At the vdW-DF-cx level, Ca4Bi2O in I4/mmm shows a formation energy per atom of -1.71 eV/atom. According to r2SCAN+rVV10, CsBi2Cl8 in Cmmm has a formation energy per atom of -1.35 eV/atom. According to r2SCAN meta-GGA, Sr2IrZn3Sn4 in P-4m2 has a formation energy per atom of -0.37 eV/atom. According to r2SCAN meta-GGA, Ba6RuAu in R-3 has a formation energy per atom of -0.13 eV/atom. According to r2SCAN meta-GGA, Sc4TeSe2 in Cmcm has a formation energy per atom of -1.37 eV/atom. According to DFT (PBEsol), SiGe in P21 has a formation energy per atom of 0.13 eV/atom. According to PET-MAD-S 1.6 (machine-learned potential), Zr3CuAl3Sn2 in P-62m has a formation energy per atom of -0.43 eV/atom. At the r2SCAN+rVV10 level, BeCdAs4 in Pc shows a formation energy per atom of -0.11 eV/atom.